compound & symmetry & case & theory & remark & ω_max(Γ) [1/cm] \\
\hline
Ba2AuCu & R3m & -2.4% uniaxial strain along [1-100] & PET-OMAD-S (machine-learned potential) & without LO-TO splitting & 156 \\
Cl₁₀CoGd₆ & P1̄ & - & r²SCAN+rVV10 & without LO-TO splitting & 260 \\